First-principles data

Compound & Symmetry & Theory & Remark & Result \\
\hline
C$_{7}$GeSi$_{8}$ & Pm, No. 6 & PET-OMAD-S (machine-learned potential) & - & unit-cell volume 182.1 Å³; number of formula units Z 1 \\
rhombohedral GeSe & R3m & rev-vdW-DF2 & - & unit-cell volume (hexagonal axes) 138.5 Å³; number of formula units Z 3 \\
Cu$_{2}$PbS$_{4}$Zn & Pmn2$_{1}$, No. 31 & DFT-PBEsol & - & unit-cell volume (Z = 2) 323.1 Å³ \\
O$_{3}$W & Im$\bar{3}$, No. 204 & hybrid DFT (HSE06) & doubtful & unit-cell volume (32 atoms) 433.0 Å³; volume per atom 13.53 Å³ \\
TbSe2 & P4/nmm & DFT (r2SCAN) & - & unit-cell volume (Z = 2) 138.0 Å³ \\
O$_{5}$P$_{2}$ & Fdd2, No. 43 & hybrid DFT (HSE06) & - & unit-cell volume 735.8 Å³; number of formula units Z 8; volume per atom 13.14 Å³ \\
LaO$_{8}$Ta$_{2}$Y & C2, No. 5 & DFT-PBEsol & - & unit-cell volume 307.4 Å³; number of formula units Z 2; volume per atom 12.81 Å³ \\
NSZr$_{2}$ & P6$_{3}$/mmc, No. 194 & DFT (LDA) & - & unit-cell volume 114.6 Å³; number of atoms in the cell 8 \\